Calculated properties

formula & symmetry & functional & result \\
\hline
collinsite (Ca2Mg(PO4)2·2H2O) & - & r²SCAN & unit cell volume 184.7 Å³; number of formula units Z 1 \\
Ge4S7O & P1 & r²SCAN & unit cell volume 278.1 Å³; number of atoms in the cell 12; volume per atom 23.17 Å³ \\
Ga7N2P3As2 & Imm2 & PET-OMat-S (machine-learned potential) & unit cell volume 522.4 Å³; number of atoms in the cell 28 \\
ordered Ge0.25Si0.75O2 & P3 & PBE & unit cell volume (12 atoms) 199.9 Å³ \\